DFT results

Crystal	Space group	Theory	Direct optical absorption onset E_onset at 1 μm⁻¹ [eV]	Computed offset of the absorption onset above the band gap [eV]	Direct optical absorption onset E_onset at 10 μm⁻¹ [eV]	589 nm absorption coefficient due to k-conserving transitions [per μm]	Ideal PCE at 0.5 μm absorber thickness (direct transitions only) [%]
lithium metatantalate	P4/mbm	r2SCAN shifted to the HSE06 gap	4.73	0.85	4.81	0.00	0.0
C10H15CuN3O4	P-1	r2SCAN+rVV10 shifted to the HSE06 gap	3.69	0.35	4.37	0.00	0.5
C12H18	P-1	r2SCAN+rVV10 shifted to the HSE06 gap	5.08	0.21	5.13	0.00	0.0
C3H13CaO11P	P21	r2SCAN+rVV10 shifted to the HSE06 gap	7.06	0.37	7.89	0.00	0.0
Mg2CoNpO6	R3	r2SCAN+U shifted to the HSE06 gap	3.41	0.48	3.67	0.00	1.5
SrTe2F10	C2/c	r2SCAN+rVV10 shifted to the HSE06 gap	6.71	0.15	6.78	0.00	0.0
Cu3Co(OH)6Cl2	P21	r2SCAN+U shifted to the HSE06 gap	3.55	0.02	3.85	0.00	1.1
AgPd(BF4)2	C2/m	r2SCAN shifted to the HSE06 gap	5.09	1.72	7.73	0.00	0.1
Mg3(PO4)2·8H2O	C2/c	r2SCAN+rVV10 shifted to the HSE06 gap	7.82	0.84	8.65	0.00	0.0
C8H12BrNO3	P1	r2SCAN+rVV10 shifted to the HSE06 gap	4.56	0.02	4.85	0.00	0.0
C15H16N2	P-1	r2SCAN+rVV10 shifted to the HSE06 gap	3.92	0.20	3.94	0.00	0.1
RbC3O3N7	Pca21	r2SCAN shifted to the HSE06 gap	3.45	0.01	4.77	0.00	1.4
MgCoMnO4	P2/m	r2SCAN+U shifted to the HSE06 gap	3.02	0.02	3.05	0.00	4.4
Ba2MoO3F4	Cc	r2SCAN shifted to the HSE06 gap	4.71	0.01	5.11	0.00	0.0
silicon nitride imide	Cmc21	r2SCAN shifted to the HSE06 gap	7.17	0.59	7.46	0.00	0.0
CaGe4O9	C2	r2SCAN shifted to the HSE06 gap	5.26	0.09	6.37	0.00	0.0